DFT results

compound & space group & theory & result \\
\hline
Mo₂V₅Ta & I4/mmm & r2SCAN meta-GGA & ⟨ε_2^inter⟩ (800–2500 nm) 36 \\
Pt₂NiV & Pmmn & r2SCAN meta-GGA & EFG V_zz (V) 1.86 ×10²¹ V/m²; V quadrupolar asymmetry parameter η_Q 0.04; V quadrupolar coupling constant C_Q (absolute value) 2.34 MHz; highest-frequency V NQR line 0.501 MHz; EFG V_zz (Ni) 2.61 ×10²¹ V/m²; Ni quadrupolar asymmetry parameter η_Q 0.62 \\